Calculated properties

With DFT (r2SCAN), we obtain for tetragonal Y2RuSnC in #123 an EFG Vzz (Sn) of -15.1 ×10²¹ V/m², a Sn-site field-gradient asymmetry parameter of 0.00, an EFG Vzz (C) of -2.87 ×10²¹ V/m² and a C-site field-gradient asymmetry parameter of 0.00.

With r2SCAN+U, we obtain for rhombohedral CuFe5(PO4)6 in #146 an EFG Vzz (Cu) of 1.75 ×10²¹ V/m², a Cu-site field-gradient asymmetry parameter of 0.00, a modulus of the copper nuclear quadrupole coupling e²Qq/h of 9.33 MHz and a highest zero-field quadrupole resonance frequency of the Cu nuclei of 4.66 MHz.